DFT results

BaB2O4 [R3c] by r2SCAN meta-GGA (remark: signs depend on the cell's orientation) → frequency-doubling coefficient d<sub>22</sub> -2.46 pm/V, frequency-doubling coefficient d<sub>33</sub> -0.07 pm/V, frequency-doubling coefficient d<sub>31</sub> 0.04 pm/V
Cd4Al6MoO16 [I-43m] by r2SCAN meta-GGA (remark: signs depend on the cell's orientation) → frequency-doubling coefficient d<sub>14</sub> 0.65 pm/V